Calculated properties

compound & space group & functional & density of electronic states g(E) within roughly 0.2 eV on either side of the Fermi level [states/eV per atom] & average electron speed at the Fermi level [10⁵ m/s] \\
\hline
VNbCB & R3m, No. 160 & PBE & 0.488 & 3.626 \\
L21 TaNi₂Ga & - & rSCAN & 0.506 & 3.960 \\